First-principles data

Calculations on Sr5Ca3Si4 (Pm) with r²SCAN yield a Tr(ε∞)/3 of 12.27.

Calculations on HfMoW₂Si₄ (Pmmm, No. 47) with PBEsol+DMFT yield a calculated Eg of 0.0 eV.

Calculations on chalcopyrite silver aluminium sulfide (-2% uniaxial strain along [001]) with r²SCAN yield an energy difference ΔE with respect to the unstrained lattice of 0.869 meV atom⁻¹ and a σ (uniaxial, tension positive) of -0.647 GPa.

Calculations on CsTlPb2Cl6 (Amm2) with r2SCAN+rVV10 yield a distance between the nearest lead and chlorine atoms of 2.83 Å, a distance between the nearest thallium and chlorine atoms of 3.24 Å and a distance between the nearest cesium and chlorine atoms of 3.45 Å.

Calculations on NbCoGe (F-43m, No. 216) with r²SCAN yield a density of 8.18 g/cc, a formation energy ΔEcp relative to the most competing phases of -185 meV atom⁻¹ and a cohesive energy of 5.52 eV atom⁻¹.

With r2SCAN+rVV10, we obtain for LiYUSe₄ (Imma, No. 74) an electric field gradient Vzz at Li of -0.022 ×10²¹ V/m², an asymmetry parameter of the electric field gradient at Li of 0.51, a Li quadrupolar coupling constant CQ (absolute value) of 0.021 MHz, a position of the highest-frequency peak in the lithium NQR spectrum of 0.011 MHz, an electric field gradient Vzz at Y of 0.97 ×10²¹ V/m² and an asymmetry parameter of the electric field gradient at Y of 0.05.

With r²SCAN, we obtain for Sr₁₂Zn₆Al (Im-3, No. 204) (remark: metallic, and in good metals electrons carry most of the heat) a B/G ratio of 1.96, a vl of 3.02 km s⁻¹, a shear sound velocity of 1.66 km s⁻¹, a Debye sound velocity vD of 1.85 km s⁻¹, a TD of 166 K and a κph,min of 0.32 W/mK.

Calculations on Sc₂Ni₁₂As₇ (P-6, No. 174) with r²SCAN yield a density of electronic states at εF of 0.58 per eV per atom.